DFT results

When tetragonal Zr$_{2}$AuIn$_{2}$ (space group I4$_{1}$/amd) is calculated with r2SCAN (remark: the magnetic order is undecided), the net spin moment is 0.06 μB/atom. We ran r2SCAN+rVV10 on tetragonal LaScSb (space group P4/nmm) and found that its net spin moment is 0.32 μB/atom.